Computed values

crystal; symmetry; method; result
tetragonal TaZnGaGe; I-4m2; HISS; "cell volume V 123.4 Å³; number of formula units Z 2"
InTe; Fm-3m; r2SCAN+D3(BJ); volume of the conventional unit cell (Z = 4) 234.9 Å³
face-centered cubic cobalt; -; DFT-PBE; "unit-cell volume 43.93 Å³; number of atoms in the cell 4"
trigonal HfZr3Sb2As2; P3m1; optB86b-vdW; volume of the conventional unit cell (8 atoms) 176.2 Å³
cubic LaHg2Cd; Fm-3m; DFT-PBEsol; volume of the unit cell (Z = 4) 388.1 Å³
tetragonal CuAgAu2; P4/mmm; DFT-r2SCAN; "cell volume 63.80 Å³; number of atoms in the cell 4"
monoclinic Sr3Ca3Pt3AgAu2; C2; DFT-HSE06; volume of the conventional unit cell (24 atoms) 637.7 Å³
rhombohedral Rb2PbW3O12; R32; DFT-r2SCAN; cell volume (hexagonal axes, 54 atoms) 857.5 Å³
trigonal In2Hf2Ta2N3; P-3m1; DFT-r2SCAN; volume of the conventional unit cell (9 atoms) 131.0 Å³
α-Ti3C2Si; -; DFT-PBE; "conventional cell volume 145.0 Å³; number of formula units Z 2"
KCuS; P63/mmc; r2SCAN+rVV10; "cell volume 126.4 Å³; number of formula units Z 2; volume per atom 21.06 Å³"
tetragonal yttrium oxyfluoride; -; r2SCAN+U; "volume of the conventional unit cell 80.10 Å³; number of atoms in the cell 6"
monoclinic TaNbMo10; C2/m; r2SCAN+SOC; "volume of the conventional unit cell 383.2 Å³; number of formula units Z 2"
orthorhombic Ru3Cu2NiAl6; Cmmm; DFT-r2SCAN; "conventional cell volume 310.6 Å³; number of formula units Z 2"
cubic Ag2LiScCl6; Fm-3m; DFT-PBE; "unit cell volume 956.0 Å³; number of formula units Z 4; volume per atom 23.90 Å³"
tetragonal AlHf2NbO8; I-4m2; DFT-HSE06; cell volume (Z = 2) 286.3 Å³
cubic Li8Rh4AlGa3; P-43m; DFT-PBEsol; "conventional cell volume 210.7 Å³; number of atoms in the cell 16"
rhombohedral Ta2Fe3Mn; R-3m; DFT-HSE06; "unit cell volume (hexagonal axes) 258.7 Å³; number of formula units Z 3; volume per atom 14.37 Å³"
SnPbSeTe; P4/nmm; DFT-r2SCAN; unit-cell volume (Z = 2) 247.6 Å³
trigonal VCrC; P-31m; r2SCAN+rVV10; cell volume V (18 atoms) 182.8 Å³
monoclinic VF4 (vanadium tetrafluoride); P21/c; r2SCAN+rVV10; unit cell volume (Z = 2) 120.5 Å³
RbOs2O6 β-pyrochlore; -; HSE06+D3; "unit cell volume 1016 Å³; number of formula units Z 8"
trigonal Zr2GeO6; P-3m1; DFT-r2SCAN; "unit-cell volume 93.19 Å³; number of atoms in the cell 9"
trigonal KAlBiH; P3m1; DFT-HSE06; "volume of the unit cell 106.7 Å³; number of formula units Z 1"
orthorhombic Gd5Co6In11; Cmmm; PBE+U; "unit-cell volume 929.3 Å³; number of formula units Z 2"
monoclinic Hf3CrN4; C2/m; MACE-MPA-0 (machine-learned potential); "unit cell volume (16 atoms) 176.2 Å³; volume per atom 11.02 Å³"
Zr3Si3N8; R-3m; DFT-r2SCAN; volume of the conventional unit cell (hexagonal axes, Z = 3) 458.1 Å³
triclinic LaMn3AlN4; P-1; DFT-r2SCAN; "cell volume V 438.8 Å³; number of formula units Z 4"
hexagonal VRuNi; P-6m2; vdW-DF; cell volume (3 atoms) 39.72 Å³
orthorhombic CsTe; Pbam; DFT (LDA); "volume of the unit cell 319.6 Å³; number of atoms in the cell 8"
PbGe3Se2Te2; Cm; DFT-r2SCAN; "unit cell volume 445.1 Å³; number of atoms in the cell 16; volume per atom 27.82 Å³"
Cu2ZnSiS2Te2; Fmm2; DFT-r2SCAN; "conventional cell volume 704.9 Å³; number of atoms in the cell 32; volume per atom 22.03 Å³"